AgGa₅S₈ (space group P4̄2m) was studied in r2SCAN, where its centroid of the Ag-projected phonon DOS equals 73 cm-1, its centroid of the Ga-projected phonon DOS equals 180 cm-1 and its centroid of the S-projected phonon DOS equals 265 cm-1.
MnSc2ZrS6 (space group R3) was studied in r2SCAN, where its centroid of the Mn-projected phonon DOS equals 131 cm-1, its centroid of the Sc-projected phonon DOS equals 203 cm-1, its centroid of the Zr-projected phonon DOS equals 153 cm-1 and its centroid of the S-projected phonon DOS equals 231 cm-1.
ErTi₂Ga₄ (space group I4/mmm) was studied in r2SCAN, where its centroid of the Er-projected phonon DOS equals 100 cm-1, its centroid of the Ti-projected phonon DOS equals 217 cm-1 and its centroid of the Ga-projected phonon DOS equals 149 cm-1.
Bi₂O₂Se (space group I4/mmm) was studied in r2SCAN, where its centroid of the Bi-projected phonon DOS equals 89 cm-1, its centroid of the O-projected phonon DOS equals 359 cm-1 and its centroid of the Se-projected phonon DOS equals 94 cm-1.
Within r2SCAN+U, Y₃FeO₆ (space group Cmc2₁) is found to have a centroid of the Y-projected phonon DOS of 192 cm-1, a centroid of the Fe-projected phonon DOS of 277 cm-1 and a centroid of the O-projected phonon DOS of 414 cm-1.
Within r2SCAN+rVV10, K₂AgSb (space group Cmcm) is found to have a centroid of the K-projected phonon DOS of 101 cm-1, a centroid of the Ag-projected phonon DOS of 82 cm-1 and a centroid of the Sb-projected phonon DOS of 98 cm-1.
Within r2SCAN+rVV10, PtSe₂ (space group R3̄m) is found to have an arithmetic mean of the phonon frequencies of 166 cm-1, a Debye temperature Θ_D based on the mean phonon frequency ⟨ω⟩ of 319 K, a largest phonon band gap of 0 cm-1, an energy of zero-point lattice vibrations of 30.9 meV per atom and a heat capacity per unit mass at constant volume and 298 K of 0.200 J/g·K.
Within r2SCAN, GdPd₂Si₂ (space group I4/mmm) is found to have a centroid of the Gd-projected phonon DOS of 100 cm-1, a centroid of the Pd-projected phonon DOS of 126 cm-1 and a centroid of the Si-projected phonon DOS of 294 cm-1.
LaOS (space group Cmce) was studied in r2SCAN, where its centroid of the La-projected phonon DOS equals 136 cm-1, its centroid of the O-projected phonon DOS equals 353 cm-1 and its centroid of the S-projected phonon DOS equals 224 cm-1.
Ba2MnTiO6 (space group R-3m) was studied in r2SCAN+U, where its centroid of the Ba-projected phonon DOS equals 109 cm-1, its centroid of the Mn-projected phonon DOS equals 326 cm-1, its centroid of the Ti-projected phonon DOS equals 310 cm-1 and its centroid of the O-projected phonon DOS equals 403 cm-1.
orthorhombic TmCrO₃ was studied in r2SCAN+U, where its centroid of the Tm-projected phonon DOS equals 135 cm-1, its centroid of the Cr-projected phonon DOS equals 334 cm-1 and its centroid of the O-projected phonon DOS equals 459 cm-1.
Within r2SCAN, CdO (space group I4/mcm) is found to have a centroid of the Cd-projected phonon DOS of 128 cm-1 and a centroid of the O-projected phonon DOS of 352 cm-1.
Within r2SCAN+U, Bi₂NiO₆ (space group P4₂/mnm) is found to have a centroid of the Bi-projected phonon DOS of 152 cm-1, a centroid of the Ni-projected phonon DOS of 214 cm-1 and a centroid of the O-projected phonon DOS of 407 cm-1.
MgZnPdF₆ (space group P3̄1c) was studied in r2SCAN, where its centroid of the Mg-projected phonon DOS equals 348 cm-1, its centroid of the Zn-projected phonon DOS equals 192 cm-1, its centroid of the Pd-projected phonon DOS equals 160 cm-1 and its centroid of the F-projected phonon DOS equals 297 cm-1.
Within r2SCAN, Li₂B₁₀H₁₀ (space group P6₄22) is found to have a centroid of the Li-projected phonon DOS of 265 cm-1, a centroid of the B-projected phonon DOS of 703 cm-1 and a centroid of the H-projected phonon DOS of 1370 cm-1.
Se₂Cl₂ (space group P2₁/c) was studied in r2SCAN+rVV10, where its centroid of the Se-projected phonon DOS equals 136 cm-1 and its centroid of the Cl-projected phonon DOS equals 145 cm-1.
Sr₂SiSe₄ (space group Ama2) was studied in r2SCAN+rVV10, where its centroid of the Sr-projected phonon DOS equals 103 cm-1, its centroid of the Si-projected phonon DOS equals 369 cm-1 and its centroid of the Se-projected phonon DOS equals 136 cm-1.
BiRuTe (space group P2₁/c) was studied in r2SCAN, where its centroid of the Bi-projected phonon DOS equals 102 cm-1, its centroid of the Ru-projected phonon DOS equals 188 cm-1 and its centroid of the Te-projected phonon DOS equals 150 cm-1.
Within r2SCAN, ordered Ga₁.₇₅Al₀.₂₅O₃ (space group P1̄) is found to have a centroid of the Ga-projected phonon DOS of 248 cm-1, a centroid of the Al-projected phonon DOS of 403 cm-1 and a centroid of the O-projected phonon DOS of 499 cm-1.
Within r2SCAN, Cs₄KLiGa₂F₁₂ (space group R3̄m) is found to have a centroid of the Cs-projected phonon DOS of 62 cm-1, a centroid of the K-projected phonon DOS of 162 cm-1, a centroid of the Li-projected phonon DOS of 362 cm-1, a centroid of the Ga-projected phonon DOS of 256 cm-1 and a centroid of the F-projected phonon DOS of 265 cm-1.
Within r2SCAN, V₃AlC₂ (space group P6₃/mmc) is found to have a centroid of the V-projected phonon DOS of 296 cm-1, a centroid of the Al-projected phonon DOS of 268 cm-1 and a centroid of the C-projected phonon DOS of 642 cm-1.
Ba₃BiO (space group Pm3̄m) was studied in r2SCAN+rVV10, where its centroid of the Ba-projected phonon DOS equals 77 cm-1, its centroid of the Bi-projected phonon DOS equals 60 cm-1 and its centroid of the O-projected phonon DOS equals 242 cm-1.
CaGe2O5 (space group P-1) was studied in r2SCAN, where its centroid of the Ca-projected phonon DOS equals 219 cm-1, its centroid of the Ge-projected phonon DOS equals 292 cm-1 and its centroid of the O-projected phonon DOS equals 482 cm-1.
Within r2SCAN, ScSnTaO₆ (space group P4₂nm) is found to have a centroid of the Sc-projected phonon DOS of 277 cm-1, a centroid of the Sn-projected phonon DOS of 210 cm-1, a centroid of the Ta-projected phonon DOS of 171 cm-1 and a centroid of the O-projected phonon DOS of 453 cm-1.
wurtzite MgO (space group P6₃mc) was studied in r2SCAN, where its centroid of the Mg-projected phonon DOS equals 362 cm-1 and its centroid of the O-projected phonon DOS equals 452 cm-1.
Within r2SCAN, Ta₇Co₆ (space group R3̄m) is found to have a centroid of the Ta-projected phonon DOS of 126 cm-1 and a centroid of the Co-projected phonon DOS of 211 cm-1.
Within r2SCAN+U, NiCrV₄O₁₂ (space group P1) is found to have an arithmetic mean of the phonon frequencies of 397 cm-1, a Debye temperature Θ_D based on the mean phonon frequency ⟨ω⟩ of 761 K, a largest phonon band gap of 51 cm-1, an energy of zero-point lattice vibrations of 73.8 meV per atom and a heat capacity per unit mass at constant volume and 298 K of 0.646 J/g·K.
CuZn2F8 (space group C2/m) was studied in r2SCAN, where its arithmetic mean of the phonon frequencies equals 273 cm-1, its Debye temperature Θ_D based on the mean phonon frequency ⟨ω⟩ equals 523 K, its largest phonon band gap equals 14 cm-1, its energy of zero-point lattice vibrations equals 50.7 meV per atom and its heat capacity per unit mass at constant volume and 298 K equals 0.673 J/g·K.
Within r2SCAN, Ti₄TaC₅ (space group I4/m) is found to have a centroid of the Ti-projected phonon DOS of 296 cm-1, a centroid of the Ta-projected phonon DOS of 164 cm-1 and a centroid of the C-projected phonon DOS of 598 cm-1.
LaPdAs (space group P6₃/mmc) was studied in r2SCAN, where its arithmetic mean of the phonon frequencies equals 118 cm-1, its Debye temperature Θ_D based on the mean phonon frequency ⟨ω⟩ equals 227 K, its largest phonon band gap equals 26 cm-1, its energy of zero-point lattice vibrations equals 22.0 meV per atom and its heat capacity per unit mass at constant volume and 298 K equals 0.226 J/g·K.
GaS (space group P6̄m2) was studied in r2SCAN+rVV10, where its centroid of the Ga-projected phonon DOS equals 177 cm-1 and its centroid of the S-projected phonon DOS equals 267 cm-1.
Within r2SCAN, Ca₂SiF₈ (space group C2/m) is found to have a centroid of the Ca-projected phonon DOS of 228 cm-1, a centroid of the Si-projected phonon DOS of 564 cm-1 and a centroid of the F-projected phonon DOS of 335 cm-1.